compound & symmetry & case & theory & remark & result & experiment \\
\hline
HfRhAl2 & Cmcm & - & DFT (r2SCAN) & - & real permittivity ε′ at 633 nm -1.3; imaginary dielectric function ε$_{2}$(633 nm) 19 & - \\
ZnMnFe$_{4}$O$_{8}$ & F$\bar{4}$3m & - & r²SCAN+U and HSE06 & - & elastic constant C$_{11}$ 243 GPa; elastic constant C$_{12}$ 147 GPa; elastic constant C$_{44}$ 88.8 GPa & - \\
Zn$_{x}$Cd$_{1-x}$Te (x = 0.3125)/Hg$_{0.25}$Zn$_{0.25}$Cd$_{0.5}$Te heterostructure, pseudomorphic on Zn$_{0.375}$Cd$_{0.625}$Te(001) & - & - & HSE06 + spin-orbit coupling & - & conduction-band offset (Hg$_{0.25}$Zn$_{0.25}$Cd$_{0.5}$Te minus Zn$_{0.3125}$Cd$_{0.6875}$Te) -0.302 eV; valence-band offset (Zn$_{0.3125}$Cd$_{0.6875}$Te minus Hg$_{0.25}$Zn$_{0.25}$Cd$_{0.5}$Te) -0.160 eV; computed bandgap of Zn$_{0.3125}$Cd$_{0.6875}$Te 1.40 eV; computed bandgap of Hg$_{0.25}$Zn$_{0.25}$Cd$_{0.5}$Te 0.942 eV & - \\
Mg$_{9}$W$_{4}$Mo$_{4}$(OH)$_{2}$N$_{16}$ & P$\bar{3}$m1 & - & hybrid DFT (HSE06) & - & computed E$_{g}$ (direct) 2.13 eV; computed band gap with SOC 0.88 eV & - \\
C13H11ClN2OPt & P-1 & - & r²SCAN+rVV10 & - & mean atoms-in-molecules (AIM) charge on N -1.25 e; mean atoms-in-molecules (AIM) charge on H 0.07 e; mean atoms-in-molecules (AIM) charge on Pt 0.83 e; mean atoms-in-molecules (AIM) charge on C 0.20 e; mean atoms-in-molecules (AIM) charge on O -1.12 e; mean atoms-in-molecules (AIM) charge on Cl -0.57 e & - \\
Fr6Be8O11 & P-1 & - & DFT (r2SCAN) & - & average atomic basin volume of francium from Bader analysis 37.3 Å³; average atomic basin volume of beryllium from Bader analysis 1.6 Å³; average atomic basin volume of oxygen from Bader analysis 17.8 Å³ & - \\
NiSb2F12 & P-1 & (11-1) surface, ending in 2 F over 4 F & r²SCAN+U+rVV10 & - & site-projected magnetic moment of the outermost Ni atoms 1.74 μB & - \\
BaV$_{2}$As$_{2}$ & I4/mmm & - & DFT (r2SCAN) & - & maximum local magnetic moment 1.55 μB; saturation magnetisation μ_0M_s 0.00 T; abs((N_↑ − N_↓)/(N_↑ + N_↓)) at E$_{F}$ 0.00 %; FM stabilisation energy against the most favourable competing order -112.3 meV per magnetic atom & - \\
ZrCo$_{4}$Au & F$\bar{4}$3m & - & DFT (r2SCAN) & - & density of states at the Fermi energy 1.01 per eV per atom & - \\
Ta$_{4}$VRu$_{5}$ & P4/mmm & - & DFT (r2SCAN) & - & atomic volume 15.3 Å^3/atom & - \\
SrCoSb2S5 & P212121 & - & DFT (r2SCAN) & - & net spin moment 0.00 μB per atom & - \\
SrPtAs & I4$_{1}$md & - & DFT (r2SCAN) & - & ρλ along the worst axis 29.3 ×10⁻¹⁶ Ω m² & - \\
zinc monoxide & F$\bar{4}$3m & under uniaxial strain of +1.2% in the [001] direction & GW (G0W0@r²SCAN) & - & computed bandgap energy 2.29 eV & unstrained ZnO (zinc blende, F-43m): band gap = 3.27 eV \\
K2S3 & Cmc21 & (010) surface, ending in K over K and 2 S, from the bulk band edges & r²SCAN+rVV10 & - & E$_{vac}$ − E$_{CBM}$ 1.67 eV & - \\
I-42m Cu2CdSnS4(001) on Pnma Cs2S(001) & - & - & r²SCAN+rVV10 & - & work of separation per unit area 0.63 J m-2; closest atomic contact across the interface 2.19 Å; dipole-induced potential shift at the interface 2.33 eV & - \\
monoclinic chromic chloride & - & - & PBE+D3 & D3 may have made this false & ΔH$_{f}$ -1.29 eV/atom & formation enthalpy = -136.2 kcal/mol, or -1.477 eV/atom (violet form) \\
Pm-3m ScPt(110) on Fm-3m SrO(100) & - & - & r²SCAN+rVV10 & this method failed a lab check: work of separation & work of separation per unit area 0.92 J m-2 & - \\
β-trilithium tantalate & C2/c & lithium-on-tantalum antisite defect & r²SCAN with HSE06 band edges & - & no. of unpaired e⁻ (charge +3) 1; no. of unpaired e⁻ (charge +2) 0.00; no. of unpaired e⁻ (charge +1) 1; no. of unpaired e⁻ (charge 0) 0.00; no. of unpaired e⁻ (charge -1) 1; no. of unpaired e⁻ (charge -2) 0.00 & - \\
AgCu2InF8 & I-4 & - & r²SCAN+U & - & net spin moment 0.17 μB per atom & - \\
C$_{18}$H$_{30}$CoN$_{8}$O$_{10}$ & P$\bar{1}$ & - & r²SCAN+rVV10 & - & shear modulus G 7.2 GPa; Young's modulus of elasticity 19.2 GPa; negative ratio of transverse to axial strain 0.33; mass density 1.66 g/cm^3; K 17.5 GPa; universal anisotropy factor A$_{U}$ 3.6 & - \\
Ti$_{3}$VC$_{4}$ & Cmmm & - & DFT (r2SCAN) & - & relative increase in electrical resistivity with temperature at 300 K 0.47 % per K; electrical resistivity at 77 K 1.8 μΩ-cm; lowest 8 nm nanowire resistivity among the three axes at 300 K 28 μΩ-cm; current-weighted electron mean free path at 300 K 5.5 nm; Drude relaxation time at 300 K 9.2 fs; Wiedemann–Franz estimate of κ$_{e}$ at T = 300 K 30 W/mK & - \\
NaCeMnWO$_{6}$ & R3m & - & hybrid DFT (HSE06) & - & computed bandgap energy 2.22 eV & - \\
Co$_{4}$NiRh & P$\bar{1}$ & - & DFT (r2SCAN) & - & Co 3d PDOS at E$_{F}$ (states/eV/Co atom) 0.85; Ni 3d PDOS at E$_{F}$ (states/eV/Ni atom) 0.82; Rh 4d PDOS at E$_{F}$ (states/eV/Rh atom) 0.65 & - \\
Tb(SO4)F·H2O & P21/c & - & DFT (r2SCAN) & - & K$_{0}$ 63 GPa & - \\